DFT results

Crystal & Space group & Method & Volume of the unit cell [Å³] & Number of formula units Z \\
\hline
MnMoN$_{2}$ & Pbcm & r²SCAN & 160.6 & 4 \\